Calculated properties

r2SCAN run on Ca5Ag2Sn [I4/mcm] finished: orbital-resolved DOS at EF for Ca 3d (eV⁻¹ per Ca atom) = 0.35, orbital-resolved DOS at EF for Ag 4d (eV⁻¹ per Ag atom) = 0.019, orbital-resolved DOS at EF for Sn 5s (eV⁻¹ per Sn atom) = 0.020, orbital-resolved DOS at EF for Sn 5p (eV⁻¹ per Sn atom) = 0.51
r2SCAN+rVV10 and r2SCAN run on MgSb2F12 [C2] finished: peak center of the strongest Raman line = 624 1/cm, area percentage of the strongest Raman peak = 36, Raman efficiency dS/dΩ of the most intense line = 50 ×10⁻⁹ per cm per sr, Raman efficiency summed over all modes = 140 ×10⁻⁹ per cm per sr, average electronic dielectric constant = 2.12